Calculated properties

LaTiCu<sub>2</sub>Ga (I-4m2) | PET-MAD-S 1.6 (machine-learned potential) | shear modulus (Hill average): 33.21 GPa | Young's modulus (Hill average): 88.76 GPa | elastic constant C11: 130.3 GPa | elastic constant C12: 78.72 GPa | elastic constant C13: 66.33 GPa | elastic constant C33: 130.1 GPa